First-principles data

Formula  Space group  Case  Functional  Remark  Result
CdPo  F-43m  conduction electrons  HSE06 with spin–orbit coupling  -  maximum S²σ/τ at 300 K 0.89 ×10¹⁰ W/(m K² s); maximum S²σ/τ at 600 K 2.5 ×10¹⁰ W/(m K² s); maximum S²σ/τ at 900 K 5.1 ×10¹⁰ W/(m K² s)
Cd2GeSiP4  I-4  holes  HSE06 with spin–orbit coupling  -  maximum PF/τ at 300 K with a Seebeck coefficient of at least 100 μV/K in magnitude 13 ×10¹⁰ W/(m K² s)
Sc2Ba3O6  I4/mmm  holes  r²SCAN with spin–orbit coupling  -  maximum PF/τ at 300 K with a Seebeck coefficient of at least 100 μV/K in magnitude 7.4 ×10¹⁰ W/(m K² s)
AuSrBaSb  F-43m  holes  HSE06 with spin–orbit coupling  -  maximum PF/τ at 300 K with a Seebeck coefficient of at least 100 μV/K in magnitude 21 ×10¹⁰ W/(m K² s)
C4H9NaO7  P-1  holes  r²SCAN with spin–orbit coupling  The holes are so heavy that they may hop rather than move in bands, which the calculation assumes  maximum S²σ/τ at 300 K 1.5 ×10¹⁰ W/(m K² s)
InHg2CuS4  Pmn21  holes  r²SCAN with spin–orbit coupling  The undoped crystal's own electrons and holes change the coefficient by 10 μV/K or more up to 10¹⁹ per cm³ at 300 K, up to 10²⁰ at 600 K and up to 10²⁰ at 900 K, and the second set's often at heavier doping and lower temperature too. Those values, of which some even have their sign reversed, hang on the gap, and on giving electrons and holes the same relaxation time. r2SCAN usually makes a gap too narrow. HSE06 gives these bands a gap of 0.73 eV  maximum S²σ/τ at 300 K 9.0 ×10¹⁰ W/(m K² s); maximum S²σ/τ at 600 K 22 ×10¹⁰ W/(m K² s); maximum S²σ/τ at 900 K 28 ×10¹⁰ W/(m K² s)
BaSb2F12  P-1  holes  r²SCAN with spin–orbit coupling  The holes are so heavy that they may hop rather than move in bands, which the calculation assumes  maximum S²σ/τ at 300 K 5.8 ×10¹⁰ W/(m K² s)
ZrPbTl2S4  C2/c  conduction electrons  r²SCAN with spin–orbit coupling  The undoped crystal's own electrons and holes change the coefficient by 10 μV/K or more up to 10¹⁸ per cm³ at 900 K, and the second set's often at heavier doping and lower temperature too. Those values hang on the gap, and on giving electrons and holes the same relaxation time. r2SCAN usually makes a gap too narrow. HSE06 gives these bands a gap of 1.19 eV  maximum S²σ/τ at 300 K 2.5 ×10¹⁰ W/(m K² s); maximum S²σ/τ at 600 K 7.4 ×10¹⁰ W/(m K² s); maximum S²σ/τ at 900 K 14 ×10¹⁰ W/(m K² s)
CaH2P2O7  C2/c  holes  r²SCAN with spin–orbit coupling  The holes are so heavy that they may hop rather than move in bands, which the calculation assumes  maximum S²σ/τ at 300 K 14 ×10¹⁰ W/(m K² s); maximum S²σ/τ at 600 K 17 ×10¹⁰ W/(m K² s); maximum S²σ/τ at 900 K 16 ×10¹⁰ W/(m K² s)
BiSbTe2S  R3m  conduction electrons  r²SCAN with spin–orbit coupling  The undoped crystal's own electrons and holes change the coefficient by 10 μV/K or more up to 10¹⁸ per cm³ at 300 K, up to 10¹⁹ at 600 K and up to 10¹⁹ at 900 K, and the second set's often at heavier doping and lower temperature too. Those values hang on the gap, and on giving electrons and holes the same relaxation time. r2SCAN usually makes a gap too narrow. HSE06 gives these bands a gap of 0.05 eV  maximum PF/τ at 600 K with a Seebeck coefficient of at least 100 μV/K in magnitude 7.9 ×10¹⁰ W/(m K² s); maximum PF/τ at 900 K with a Seebeck coefficient of at least 100 μV/K in magnitude 18 ×10¹⁰ W/(m K² s)
NdOBr  P4/nmm  holes  r²SCAN with spin–orbit coupling  -  maximum S²σ/τ at 300 K 10 ×10¹⁰ W/(m K² s); maximum S²σ/τ at 600 K 23 ×10¹⁰ W/(m K² s); maximum S²σ/τ at 900 K 34 ×10¹⁰ W/(m K² s)
Ga2ZnTe2S2  P1  holes  HSE06 with spin–orbit coupling  -  maximum S²σ/τ at 300 K 8.9 ×10¹⁰ W/(m K² s); maximum S²σ/τ at 600 K 23 ×10¹⁰ W/(m K² s); maximum S²σ/τ at 900 K 37 ×10¹⁰ W/(m K² s)
Rb2Te5  C2/m  conduction electrons  HSE06 with spin–orbit coupling  -  maximum S²σ/τ at 300 K 32 ×10¹⁰ W/(m K² s); maximum S²σ/τ at 600 K 72 ×10¹⁰ W/(m K² s); maximum S²σ/τ at 900 K 100 ×10¹⁰ W/(m K² s)
Al5P3S3  Pmm2  electrons  HSE06 with spin–orbit coupling  -  maximum PF/τ at 300 K with a Seebeck coefficient of at least 100 μV/K in magnitude 7.1 ×10¹⁰ W/(m K² s)
SnMgCu2Se4  I-42m  holes  r²SCAN with spin–orbit coupling  The undoped crystal's own electrons and holes change the coefficient by 10 μV/K or more up to 10¹⁸ per cm³ at 300 K, up to 10¹⁹ at 600 K and up to 10²⁰ at 900 K, and the second set's often at heavier doping and lower temperature too. Those values, of which some even have their sign reversed, hang on the gap, and on giving electrons and holes the same relaxation time. r2SCAN usually makes a gap too narrow. HSE06 gives these bands a gap of 0.91 eV  maximum S²σ/τ at 300 K 15 ×10¹⁰ W/(m K² s); maximum S²σ/τ at 600 K 44 ×10¹⁰ W/(m K² s); maximum S²σ/τ at 900 K 70 ×10¹⁰ W/(m K² s)
Ba2UO10P2  P-1  holes  HSE06 with spin–orbit coupling  The holes are so heavy that they may hop rather than move in bands, which the calculation assumes  maximum S²σ/τ at 300 K 2.1 ×10¹⁰ W/(m K² s); maximum S²σ/τ at 600 K 1.9 ×10¹⁰ W/(m K² s)
AgGeBO4  I-4  conduction electrons  HSE06 with spin–orbit coupling  -  maximum S²σ/τ at 300 K 2.7 ×10¹⁰ W/(m K² s); maximum S²σ/τ at 600 K 7.4 ×10¹⁰ W/(m K² s); maximum S²σ/τ at 900 K 13 ×10¹⁰ W/(m K² s)
Ta3Bi7O18  P1  holes  r²SCAN with spin–orbit coupling  The holes are so heavy that they may hop rather than move in bands, which the calculation assumes  maximum S²σ/τ at 300 K 3.2 ×10¹⁰ W/(m K² s); maximum S²σ/τ at 600 K 3.6 ×10¹⁰ W/(m K² s); maximum S²σ/τ at 900 K 3.5 ×10¹⁰ W/(m K² s)
BeHg2Te3  Cmc21  conduction electrons  HSE06 with spin–orbit coupling  -  maximum PF/τ at 300 K with a Seebeck coefficient of at least 100 μV/K in magnitude 1.1 ×10¹⁰ W/(m K² s); maximum PF/τ at 600 K with a Seebeck coefficient of at least 100 μV/K in magnitude 6.6 ×10¹⁰ W/(m K² s)
cubic antiperovskite SnBa3O  -  holes  HSE06 with spin–orbit coupling  -  maximum PF/τ at 600 K with a Seebeck coefficient of at least 100 μV/K in magnitude 10 ×10¹⁰ W/(m K² s); maximum PF/τ at 900 K with a Seebeck coefficient of at least 100 μV/K in magnitude 19 ×10¹⁰ W/(m K² s)
YK2F5  Pnma  holes  HSE06 with spin–orbit coupling  The holes are so heavy that they may hop rather than move in bands, which the calculation assumes  maximum S²σ/τ at 300 K 4.7 ×10¹⁰ W/(m K² s); maximum S²σ/τ at 600 K 4.3 ×10¹⁰ W/(m K² s); maximum S²σ/τ at 900 K 4.1 ×10¹⁰ W/(m K² s)
gamma-Ca2SiO4  Pnma  electrons  r²SCAN with spin–orbit coupling  -  maximum S²σ/τ at 300 K 3.1 ×10¹⁰ W/(m K² s); maximum S²σ/τ at 600 K 8.7 ×10¹⁰ W/(m K² s); maximum S²σ/τ at 900 K 15 ×10¹⁰ W/(m K² s)
ordered MgTe0.5Se0.5  I-42d  conduction electrons  HSE06 with spin–orbit coupling  -  maximum PF/τ at 300 K with a Seebeck coefficient of at least 100 μV/K in magnitude 1.8 ×10¹⁰ W/(m K² s); maximum PF/τ at 600 K with a Seebeck coefficient of at least 100 μV/K in magnitude 5.7 ×10¹⁰ W/(m K² s)
GaBe2CuSe4  I-42m  conduction electrons  r²SCAN with spin–orbit coupling  -  maximum PF/τ at 300 K with a Seebeck coefficient of at least 100 μV/K in magnitude 8.1 ×10¹⁰ W/(m K² s); maximum PF/τ at 600 K with a Seebeck coefficient of at least 100 μV/K in magnitude 26 ×10¹⁰ W/(m K² s)
TaSb2  C2/m  holes  HSE06 with spin–orbit coupling  -  maximum S²σ/τ at 300 K 2.8 ×10¹⁰ W/(m K² s); maximum S²σ/τ at 600 K 10 ×10¹⁰ W/(m K² s); maximum S²σ/τ at 900 K 18 ×10¹⁰ W/(m K² s)
MgNb2O6  C2/m  holes  r²SCAN with spin–orbit coupling  -  maximum S²σ/τ at 300 K 29 ×10¹⁰ W/(m K² s); maximum S²σ/τ at 600 K 44 ×10¹⁰ W/(m K² s); maximum S²σ/τ at 900 K 46 ×10¹⁰ W/(m K² s)
ordered Cs0.4Li0.6I  C2/m  conduction electrons  r²SCAN with spin–orbit coupling  -  maximum S²σ/τ at 300 K 6.3 ×10¹⁰ W/(m K² s); maximum S²σ/τ at 600 K 15 ×10¹⁰ W/(m K² s); maximum S²σ/τ at 900 K 22 ×10¹⁰ W/(m K² s)
TiLaAsO2  Cmcm  conduction electrons  HSE06 with spin–orbit coupling  -  maximum S²σ/τ at 300 K 11 ×10¹⁰ W/(m K² s); maximum S²σ/τ at 600 K 30 ×10¹⁰ W/(m K² s); maximum S²σ/τ at 900 K 43 ×10¹⁰ W/(m K² s)
GaAgTe2  I-42d  holes  HSE06 with spin–orbit coupling  -  maximum S²σ/τ at 300 K 4.9 ×10¹⁰ W/(m K² s); maximum S²σ/τ at 600 K 16 ×10¹⁰ W/(m K² s); maximum S²σ/τ at 900 K 29 ×10¹⁰ W/(m K² s)
CuSbF6  Fm-3m  holes  r²SCAN with spin–orbit coupling  The undoped crystal's own electrons and holes change the coefficient by 10 μV/K or more up to 10²¹ per cm³ at 300 K, up to 10²¹ at 600 K and up to 10²¹ at 900 K, and the second set's often at heavier doping and lower temperature too. Those values, of which some even have their sign reversed, hang on the overlap, and on giving electrons and holes the same relaxation time. r2SCAN can close a real gap. HSE06 gives these bands a gap of 0.42 eV  maximum S²σ/τ at 300 K 6.7 ×10¹⁰ W/(m K² s); maximum S²σ/τ at 600 K 1.2 ×10¹⁰ W/(m K² s)
TlK  P63/mmc  conduction electrons  r²SCAN with spin–orbit coupling  The undoped crystal's own electrons and holes change the coefficient by 10 μV/K or more up to 10¹⁹ per cm³ at 300 K, up to 10²⁰ at 600 K and up to 10²⁰ at 900 K, and the second set's often at heavier doping and lower temperature too. Those values, of which some even have their sign reversed, hang on the overlap, and on giving electrons and holes the same relaxation time. r2SCAN can close a real gap  maximum S²σ/τ at 300 K 18 ×10¹⁰ W/(m K² s); maximum S²σ/τ at 600 K 45 ×10¹⁰ W/(m K² s); maximum S²σ/τ at 900 K 71 ×10¹⁰ W/(m K² s)
Sn2OCN2  Pccn  conduction electrons  r²SCAN with spin–orbit coupling  -  maximum S²σ/τ at 300 K 6.1 ×10¹⁰ W/(m K² s); maximum S²σ/τ at 600 K 21 ×10¹⁰ W/(m K² s); maximum S²σ/τ at 900 K 37 ×10¹⁰ W/(m K² s)